{"compound": "ZrMoGe", "space_group": "Pnma", "method": "r2SCAN", "volume of the conventional unit cell (12 atoms) [Å³]": 209.6}
{"compound": "Fe5Ni", "space_group": "Cmmm", "method": "r²SCAN+rVV10", "volume of the conventional unit cell [Å³]": 138.0, "number of atoms in the cell": 12, "volume per atom [Å³]": 11.50}